Simulation summary

We ran DFT (r2SCAN) on Ba2CuAuO4 (P4/mmm) (-1% biaxial strain in the (100) plane) and found that its lowest zone-center optical phonon frequency (negative if imaginary) is 72.61 cm^-1.
We ran DFT (r2SCAN) on PtAgSr₃O₆ (R3̄c, #167) and found that its magnitude of the spin contribution to the silver magnetic moment in the presence of SOC is 0.00 μB.
When the (001) surface of WSTe (F4̄3m, #216) (15.2 Å film) is calculated with DFT-PBEsol, the specific surface energy is 0.6 J/m^2.
When Rb2Mg(TeO3)2 (R-3m) is calculated with DFT (r2SCAN), the average Bader charge of Rb is 0.87 e, the average Bader charge of Mg is 1.77 e, the average Bader charge of Te is 2.19 e and the average Bader charge of O is -1.32 e.
We ran DFT (r2SCAN) on PtRhCa (Imma, #74) and found that its electric field gradient V_zz at Ca is -0.22 ×10²¹ V/m², its EFG asymmetry parameter η at the Ca site is 0.01, its Ca quadrupolar coupling constant C_Q (absolute value) is 0.219 MHz, its highest nuclear quadrupole resonance frequency of calcium is 0.047 MHz, its electric field gradient V_zz at Rh is -4.86 ×10²¹ V/m² and its EFG asymmetry parameter η at the Rh site is 0.26.
We ran PET-OMat-S (machine-learned potential) on Pd₂LaBaSb₂ (P3̄m1, #164) and found that its elastic tensor component C44 is 21.01 GPa, its Poisson's ratio (Voigt–Reuss–Hill average) is 0.352, its speed of sound (longitudinal, polycrystalline) is 3.515 km s⁻¹, its polycrystalline transverse sound velocity is 1.679 km s⁻¹ and its Debye temperature derived from elastic moduli is 184.5 K.
When FeScGe₃ (Pbcm, #57) is calculated with DFT (r2SCAN), the 3d-projected electron count per Sc site in the occupied bands is 1.9, the band center ε_3d − E_F of occupied Sc states is -1.84 eV, the 3d-projected electron count per Fe site in the occupied bands is 6.8, the band center ε_3d − E_F of occupied Fe states is -2.61 eV, the 4s-projected electron count per Ge site in the occupied bands is 1.5 and the band center ε_4s − E_F of occupied Ge states is -8.37 eV.
When Eu₂BaF₈ (C2/m, #12) is calculated with DFT (r2SCAN), the enthalpy of formation is -4.1 eV/atom.